Calculated properties

r2SCAN + spin-orbit coupling gives CuTaO3 (R-3) (remark: The undoped crystal's own electrons and holes change the coefficient by 10 μV/K or more up to 10¹⁸ per cm³ at 900 K, and the second set's often at heavier doping and lower temperature too. Those values hang on the gap, and on giving electrons and holes the same relaxation time. r2SCAN usually makes a gap too narrow. HSE06 gives these bands a gap of 2.93 eV; The holes are so heavy that they may hop rather than move in bands, which the calculation assumes) an undoped Seebeck coefficient at 900 K of -708 μV K⁻¹.

r2SCAN+rVV10 gives Sc2Te3 (Fddd) (at 600 K) a median phonon mean free path for heat conduction of 34 nm, a median group speed of heat-conducting phonon modes of 1.9 km/s and a κ-weighted median phonon relaxation time of 16 ps.

r2SCAN gives rhombohedral F₆GaSr (R3̄m) an absorption cross section per particle volume (C_abs/V) for a small sphere immersed in water, 400 to 700 nm of 1.8 μm²/μm³ and an absorption cross section per particle volume (C_abs/V) for a small sphere immersed in water, 700 to 1350 nm of 19 μm²/μm³.

r2SCAN predicts that the (001) face of tetragonal BaGe₃Rh (I4mm) (half a plane of Ba termination above Ge and, on the other side, half a plane of Ba termination above Rh) has an avg. surface energy γ_s of 1.00 J m⁻² and a tensile surface stress averaged over both faces and all in-plane directions of 1.0 N/m.

r2SCAN+D3(BJ) gives monoclinic HfPtS₈Zr₂ (P2/m) an E_form of -1.49 eV/atom.

r2SCAN+U predicts that monoclinic BaMn₂O₇Si₂ (C2/c) has a 5p-projected electron count per Ba site in the occupied bands of 5.9, a band center ε_5p − E_VBM of occupied Ba states of -11.81 eV, a 3d-projected electron count per Mn site in the occupied bands of 5.2, a band center ε_3d − E_VBM of occupied Mn states of -2.34 eV, a 3p-projected electron count per Si site in the occupied bands of 0.9 and a band center ε_3p − E_VBM of occupied Si states of -5.42 eV.

r2SCAN gives CsCl-type ruthenium monoaluminide a √⟨u²⟩ per Cartesian component for Ru at 298 K of 0.059 Å and a √⟨u²⟩ per Cartesian component for Al at 298 K of 0.070 Å.

r2SCAN gives Pt9In2Sn (P4/mmm) an E_form of -0.43 eV/atom.

r2SCAN gives orthorhombic CaF₂OPt (Pmm2) (remark: the magnetic order is undecided) a largest atomic magnetic moment of 0.10 μB, a μ_0M_s of 0.00 T, an abs(P(E_F)) of 3 % and a magnetic energy difference ΔE = E_other − E_FM (lowest-energy other order) of 2 meV per magnetic atom.

r2SCAN gives orthorhombic Al₆Cu₅Rh (Cmmm) an incompressibility of 149 GPa.

r2SCAN gives Ga6N2P3As (P3m1) (+2% biaxial strain in the (0001) plane) a relative change in the (0001) interplanar spacing of -0.822 %.

r2SCAN gives cubic Cr₄InNiSe₈ (F4̄3m) a modulus of elasticity in shear of 32.2 GPa, an E-modulus of 84.3 GPa, a Poisson coefficient of 0.31, a ρ_calc of 5.66 g/cm3, a bulk modulus −V(∂P/∂V) of 73.1 GPa and a universal elastic anisotropy index of 0.06.

HSE06 gives Y4NiMn3O12 (P-1) a calculated band-gap energy of 1.66 eV.

HSE06 + spin-orbit coupling gives Mg2Ga2Se5 (P-3m1) a thermopower S (undoped, a direction, 900 K) of -548 μV K⁻¹ and an undoped thermopower at 900 K with ∇T along c of -739 μV K⁻¹.

r2SCAN+rVV10 predicts that FrHCl6 (C2/m) has a 1s-projected electron count per H site in the occupied bands of 0.5, a band center ε_1s − E_VBM of occupied H states of -4.98 eV, a 3p-projected electron count per Cl site in the occupied bands of 5.2 and a band center ε_3p − E_VBM of occupied Cl states of -1.89 eV.

HSE06 gives RbV2S2O (P4/mmm) a calculated band-gap energy of 0.00 eV.

r2SCAN shifted to the HSE06 gap gives orthorhombic Ir₂S₃ (iridium sesquisulfide) (Pbcn) a calculated E_onset − E_g of 0.29 eV, a photon energy hν at the 10 per micron onset of direct absorption of 2.38 eV, a direct optical absorption coefficient α at λ = 589 nm of 2.0 per μm and a limiting efficiency of a 0.5-micrometre-thick solar cell based on the direct absorption spectrum of 19.0 %.

r2SCAN+rVV10 gives triclinic AsF₁₀HPb₂ (P1̄) a 6s-projected electron count per Pb site in the occupied bands of 1.9, a band center ε_6s − E_VBM of occupied Pb states of -3.91 eV, a 6p-projected electron count per Pb site in the occupied bands of 0.7, a band center ε_6p − E_VBM of occupied Pb states of -2.91 eV, a 4s-projected electron count per As site in the occupied bands of 0.6 and a band center ε_4s − E_VBM of occupied As states of -10.14 eV.

PBEsol gives monoclinic Ag₃Al₂O₆Sc (C2/m) an Im(ñ) at 193 nm of 0.850 and a directionally averaged long-wavelength refractive index of 2.472.

PET-OMat-S (machine-learned potential) predicts that orthorhombic InKSe (Cmcm) has an E_form of -0.58 eV/atom.

r2SCAN gives La3Cu2Ag4 (C2/m) an avg. Bader charge (La) of 1.48 e, an avg. Bader charge (Cu) of -0.59 e and an avg. Bader charge (Ag) of -0.81 e.

PBEsol predicts that rhombohedral CoIr₃W₂ (R3̄m) (with the lattice vectors of Nb₂CoIr₃) has an average nearest-neighbor distance of 2.578 Å and an average distance from the W site to its 16 nearest neighbors of 2.973 Å.

r2SCAN+rVV10 predicts that hexagonal boron nitride (T/K = 600) has a lattice component of thermal conductivity (κ_l) of 120 W/mK, a lattice thermal conductivity κ_l in the absence of isotopic disorder of 140 W/mK, a lattice contribution to the thermal conductivity with 100 nm grains of 89 W/mK, a thermal diffusivity of the lattice of 37 mm²/s, a C_V/V of 3.30 MJ/(m³ K) and a mode-heat-capacity-weighted average anharmonic linewidth as a percentage of frequency of 0.93.

r2SCAN predicts that phenakite (beryllium orthosilicate) has a mean atoms-in-molecules (AIM) basin volume for Be of 1.4 Å³, a mean atoms-in-molecules (AIM) basin volume for Si of 2.7 Å³ and a mean atoms-in-molecules (AIM) basin volume for O of 14.0 Å³.

TM gives monoclinic NbSe₆Sn₂ (C2/m) (with the lattice vectors of NbSn₂S₆) an average DOS within approximately ±0.2 eV of the Fermi level of 0.245 states/eV per atom.

r2SCAN predicts that tetragonal BaNi₂Sb₂ (I4/mmm) has a mean atoms-in-molecules (AIM) basin volume for Ba of 26.3 Å³, a mean atoms-in-molecules (AIM) basin volume for Ni of 15.9 Å³ and a mean atoms-in-molecules (AIM) basin volume for Sb of 28.3 Å³.

GW (G0W0@r2SCAN) predicts that hexagonal IO₆PbRb (P6₃22) has a calculated min. direct gap of 3.87 eV, a quasiparticle weight at the valence band maximum of 0.74, a Z_CBM of 0.80, a calculated band gap in the presence of spin-orbit coupling of 3.75 eV and a calculated E_g^dir (with SOC) of 3.88 eV.

HSE06 + spin-orbit coupling gives positive charge carriers (holes) in orthorhombic SbO₂ (antimony(III,V) oxide) (Pnna) a Seebeck coefficient (1e+18 cm⁻³ doping, 900 K) of 774 μV K⁻¹, a Seebeck coefficient (1e+19 cm⁻³ doping, 900 K) of 576 μV K⁻¹, a Seebeck coefficient (1e+20 cm⁻³ doping, 900 K) of 378 μV K⁻¹ and a Seebeck coefficient (1e+21 cm⁻³ doping, 900 K) of 181 μV K⁻¹.

HSE06 gives tetragonal HP₅Sr₈ (I4̄) a calculated band-gap energy of 2.18 eV.

PBEsol gives the (010) face of monoclinic NdO₂ (neodymium dioxide) (C2/m) (t_film = 8.0 Å) a maximum spin magnetic moment on a single atom of 2.857 μB.

optB86b-vdW gives Sn3Te4 (R-3m) a total magnetic moment per atom of 0.00 μB per atom.

r2SCAN + spin-orbit coupling predicts that Sn3(P2O7)2 (P-1) has a spin-orbit-induced spin splitting in the valence band of 0.00 meV, a linear-in-k valence-band spin-splitting parameter of 0.00 eV Å, an energy separation of the spin-split conduction bands of 0.00 meV and a linear spin-splitting coefficient of the conduction band of 0.00 eV Å.